Formula, Space group, Theory, Result
YNi5Ga7, "Imm2, orthorhombic", r²SCAN, number of 4d electrons per yttrium atom in filled states 2.3; Y 4d-band center vs. EF (occupied states) -2.96 eV; number of 3d electrons per nickel atom in filled states 8.9; Ni 3d-band center vs. EF (occupied states) -2.06 eV; number of 4s electrons per gallium atom in filled states 1.1; Ga 4s-band center vs. EF (occupied states) -6.94 eV
La2MgPt2Al3, "Cm, monoclinic", r²SCAN, number of 5d electrons per lanthanum atom in filled states 2.2; La 5d-band center vs. EF (occupied states) -2.14 eV; number of 4f electrons per lanthanum atom in filled states 0.2; La 4f-band center vs. EF (occupied states) -1.76 eV; number of 5d electrons per platinum atom in filled states 9.0; Pt 5d-band center vs. EF (occupied states) -3.90 eV
RhPdB, "Fdd2, orthorhombic", r²SCAN, number of 4d electrons per rhodium atom in filled states 8.2; Rh 4d-band center vs. EF (occupied states) -3.16 eV; number of 4d electrons per palladium atom in filled states 9.2; Pd 4d-band center vs. EF (occupied states) -2.99 eV; number of 2p electrons per boron atom in filled states 2.3; B 2p-band center vs. EF (occupied states) -4.50 eV
MnCo3Ge2, "P-3m1, trigonal", r²SCAN, number of 4p electrons per germanium atom in filled states 3.1; Ge 4p-band center vs. EF (occupied states) -4.80 eV